Simulation summary

rhombohedral Na2PbNiCl6 [R3, no. 146]
functional: r2SCAN+U+rVV10
unit cell volume (hexagonal axes, 30 atoms): 726.0 Å³